Computed values

Sr2Au4ZnIn3 (P-4m2) was studied in r2SCAN, where its real part of the dielectric function at 633 nm equals -16 and its imaginary permittivity ε″ at 633 nm equals 18. a (02-21)-oriented CuNbO3 surface (R3c, no. 161) was studied in r2SCAN+U, where its surface energy γ equals 0.9 J/m². Within PBEsol, a neutral Nb vacancy (site 3 of 3) in Nb5Ru (P4/mmm) (24-atom cell) is found to have a density of states N(E) averaged over approximately E_F ± 0.4 eV of 0.893 states/eV per atom. Ho3WO7 (C2221, no. 20) was studied in r2SCAN+U (remark: 4f levels left out), where its calculated band gap equals 1.5 eV. Within r2SCAN+rVV10, C6H16Cl6N4O4Re (P-1, no. 2) is found to have a C 2p PDOS per atom integrated over occupied states of 2.5, a VBM-referenced center of mass of the occupied C 2p partial DOS of -6.03 eV, an O 2p PDOS per atom integrated over occupied states of 5.0, a VBM-referenced center of mass of the occupied O 2p partial DOS of -5.11 eV, a Cl 3p PDOS per atom integrated over occupied states of 5.5 and a VBM-referenced center of mass of the occupied Cl 3p partial DOS of -2.64 eV. LaCu2Zn3 (P6/mmm) was studied in PBEsol, where its softest optical mode frequency at q = 0 (negative if unstable) equals 100.7 cm⁻¹, its e-ph resistivity at 300 K (I ∥ ab) equals 18.64 uOhm cm, its phonon-limited resistivity along the c axis at 300 K equals 15.51 uOhm cm, its λ_e-ph equals 0.378 and its electron MFP at 300 K equals 7.431 nm. Within r2SCAN+rVV10, lanthanum sulfide (La2S3) (Ia-3, no. 206) is found to have a calculated minimum direct band gap of 2.84 eV. In experiments on La2S3 (γ, Th3P4-defect structure, I-43d), the optical gap is 2.9 eV. A sheet of NbS2 (+1% uniaxial strain in its plane, at right angles to a shortest lattice vector) was studied in WC, where its work function equals 5.3 eV.